First-principles data

crystal, symmetry, method, result, observed
ScLiCs2Cl6, "Fm-3m, #225", DFT-HSE06, calculated minimum direct band gap 5.42 eV; calculated density 3.19 g/cm³; decomposition energy ΔE_d (compound minus competing phases) 11 meV/atom, -
CoVAs, "Pnma, #62", DFT-r2SCAN, calculated minimum direct band gap 0.37 eV, -
Li4MgP2, Pmm2, DFT-r2SCAN, calculated minimum direct band gap 1.91 eV, -
Mg2AgKF6, "P4/mmm, #123", DFT-HSE06, calculated minimum direct band gap 5.57 eV, -
Sc2SrSe4, "Pnma, #62", DFT-HSE06, calculated minimum direct band gap 1.80 eV, -
zinc hexafluorogermanate, "Fdd2, #43", DFT-HSE06, calculated minimum direct band gap 7.71 eV; calculated density 3.60 g/cm³; decomposition energy ΔE_d (compound minus competing phases) 54 meV/atom, -
CsAsSO6, P21/m, DFT-HSE06, calculated minimum direct band gap 5.13 eV, -
rubidium fluorosilicate, "Fm-3m, #225", r2SCAN0, calculated minimum direct band gap 10.99 eV; calculated density 3.55 g/cm³; decomposition energy ΔE_d (compound minus competing phases) -89 meV/atom, density 3.332 g/cm³